{"compound": "AuZr6Te2", "space_group": "P-62m", "method": "r²SCAN", "cell volume V (9 atoms) [Å³]": 200.1}
{"compound": "Hf2Zn3Al3", "space_group": "Pmmm", "method": "PET-OMat-S (machine-learned potential)", "unit-cell volume (8 atoms) [Å³]": 132.7}
{"compound": "ordered Mg2Si0.5Sn0.5", "space_group": "P4/mmm", "method": "LDA", "unit cell volume (6 atoms) [Å³]": 137.3}
{"compound": "Y2GeI2", "space_group": "R-3m", "method": "r²SCAN+D4", "unit-cell volume (hexagonal axes, 15 atoms) [Å³]": 494.3}
{"compound": "hexagonal diamond Si", "space_group": "P63/mmc", "method": "LDA", "volume of the conventional unit cell [Å³]": 78.92, "number of atoms in the cell": 4}
{"compound": "C15 Zn2Zr", "method": "revTPSS", "volume of the conventional unit cell [Å³]": 387.4, "number of formula units Z": 8}
{"compound": "ZnTe", "method": "r²SCAN+D4", "volume of the conventional unit cell [Å³]": 225.5, "number of formula units Z": 4}
{"compound": "PbAu4SiP2As2", "space_group": "Amm2", "method": "GGA-PBEsol", "unit-cell volume [Å³]": 405.4, "number of formula units Z": 2, "volume per atom [Å³]": 20.27}
{"compound": "CdAsP", "space_group": "C2", "method": "GGA-PBEsol", "unit cell volume [Å³]": 244.5, "number of formula units Z": 4, "volume per atom [Å³]": 20.37}
{"compound": "Rh7La2", "space_group": "P63/mmc", "method": "r²SCAN", "cell volume (36 atoms) [Å³]": 641.2, "volume per atom [Å³]": 17.81}
{"compound": "orthorhombic InLaO3", "space_group": "Pnma", "method": "r²SCAN", "unit-cell volume (Z = 4) [Å³]": 281.6, "volume per atom [Å³]": 14.08}
{"compound": "InPtLi2", "space_group": "F-43m", "method": "WC", "cell volume (Z = 4) [Å³]": 250.3}
{"compound": "PdBaO3", "space_group": "P63mc", "method": "LAK", "cell volume V (Z = 2) [Å³]": 156.7}
{"compound": "WAlLiO5", "space_group": "Cc", "method": "r²SCAN", "volume of the unit cell (Z = 4) [Å³]": 372.5}
{"compound": "Ag2SbPS4", "space_group": "C2/m", "method": "GGA-PBEsol", "volume of the conventional unit cell (16 atoms) [Å³]": 296.7}
{"compound": "Sr4GeS5", "space_group": "I4/m", "method": "PET-MAD-S 1.6 (machine-learned potential)", "cell volume V (Z = 2) [Å³]": 526.3}
{"compound": "CaBa5C12O12N12", "space_group": "R-3", "method": "r²SCAN+rVV10", "unit cell volume (hexagonal axes) [Å³]": 1624, "number of formula units Z": 3}
{"compound": "ZnNiCaSr", "space_group": "R3m", "method": "r²SCAN", "volume of the conventional unit cell (hexagonal axes) [Å³]": 347.2, "number of atoms in the cell": 12, "volume per atom [Å³]": 28.94}
{"compound": "LiInSi", "space_group": "F-43m", "method": "rVV10", "unit cell volume [Å³]": 251.0, "number of formula units Z": 4, "volume per atom [Å³]": 20.92}
{"compound": "rock-salt ZnO", "space_group": "Fm-3m", "method": "GGA-PBEsol", "cell volume [Å³]": 78.08, "number of atoms in the cell": 8}
{"compound": "Cd2GeSe4", "space_group": "Ama2", "method": "GGA-PBEsol", "remark": "doubtful: it relaxed to a cell whose proportions differ from the given one's by over 8%", "cell volume (28 atoms) [Å³]": 748.3}
{"compound": "VTiHfN3", "space_group": "P3m1", "method": "GGA-PBEsol", "volume of the unit cell [Å³]": 58.44, "number of formula units Z": 1}
{"compound": "SnTi2O6", "space_group": "P-31m", "method": "MS1", "unit-cell volume (Z = 1) [Å³]": 98.33}
{"compound": "Sn6Cu5Co", "space_group": "P-3m1", "method": "GGA-PBEsol", "unit cell volume (Z = 1) [Å³]": 215.1, "volume per atom [Å³]": 17.93}
{"compound": "BiIn2Au2", "space_group": "P-3m1", "method": "PET-OMAD-S (machine-learned potential)", "cell volume (5 atoms) [Å³]": 121.8}
{"compound": "Ca4SbTe2Cl", "space_group": "I4/mmm", "method": "r²SCAN", "conventional cell volume [Å³]": 500.0, "number of formula units Z": 2}
{"compound": "GeBiSbSe4", "space_group": "I-4m2", "method": "PET-OMAD-S (machine-learned potential)", "unit cell volume [Å³]": 362.5, "number of atoms in the cell": 14}
{"compound": "SrSbH", "space_group": "P1", "method": "r²SCAN", "unit cell volume [Å³]": 154.1, "number of formula units Z": 2}
{"compound": "L21 VRu2Ge", "method": "LDA", "volume of the unit cell (16 atoms) [Å³]": 206.2}
{"compound": "SnPbSbF", "space_group": "Amm2", "method": "rev-vdW-DF2", "conventional cell volume (8 atoms) [Å³]": 212.6, "volume per atom [Å³]": 26.57}
{"compound": "BiTeI", "space_group": "P3m1", "method": "HSEsol", "unit cell volume [Å³]": 112.6, "number of atoms in the cell": 3, "volume per atom [Å³]": 37.54}
{"compound": "Ag2NiBa6", "space_group": "P21/c", "method": "r²SCAN", "volume of the unit cell [Å³]": 797.4, "number of formula units Z": 2}